Calculated properties

Task: estimate the r²SCAN result for the (0 0 1) surface plane of CoDySn [Pnma, orthorhombic] (terminated by Dy over Sn).
Answer: tensile surface stress averaged over directions 0.4 N/m

Q: What does r2SCAN+rVV10 with HSE06 band edges give for trigonal CaZn2As2(0001) with a tetragonal YB4(100) overlayer (remark: this method failed a lab check: a barrier's change between two metals on one substrate)?
A: The electron barrier is 0.21 eV and the hole barrier is 1.01 eV.

Task: estimate the r2SCAN+rVV10 result for La4AsP3 [Cmmm].
Answer: field gradient Vzz (As) 0.12 ×10²¹ V/m², field gradient's asymmetry (As) 0.12, quadrupole coupling size (As) 0.879 MHz and highest NQR line (As) 0.440 MHz

Q: What does r2SCAN+rVV10 give for Cs4H2S [I-42d, tetragonal]?
A: The electrons per atom (filled shells, Cs 5p) is 6.0, the band centre from the valence band top (filled shells, Cs 5p) is -8.51 eV, the electrons per atom (filled shells, H 1s) is 1.6, the band centre from the valence band top (filled shells, H 1s) is -0.80 eV, the electrons per atom (filled shells, S 3p) is 5.5 and the band centre from the valence band top (filled shells, S 3p) is -0.29 eV.

Task: estimate the r²SCAN result for CS3Sc8Se3 [R-3m, rhombohedral].
Answer: highest NQR line (S) 0.690 MHz

Q: What does r²SCAN give for CV4 [I41/amd, tetragonal]?
A: The field gradient Vzz (V) is -7.08 ×10²¹ V/m², the field gradient's asymmetry (V) is 0.87, the quadrupole coupling size (V) is 8.91 MHz, the highest NQR line (V) is 1.75 MHz, the field gradient Vzz (C) is 1.27 ×10²¹ V/m² and the field gradient's asymmetry (C) is 0.00.

Q: What does HSE06 give for O6PbSn2 [P42/mnm, tetragonal] (carriers: electrons, level: amset-hse06, length: 40, thickness: 5, oxide: 1.5, gates: 1, supply: 1, off: -10)?
A: The subthreshold swing of the n-type transistor is 63 mV per decade, the drain-induced barrier lowering of the n-type transistor is 19 mV/V, the mobility of electrons along the channel is 388 cm²/(V s) and the rate at which polar phonons scatter the channel's electrons is 25.9 per ps.

Q: What does r2SCAN+U give for CuO8V3 [P-1, triclinic]?
A: The net moment is 0.0 μB per atom.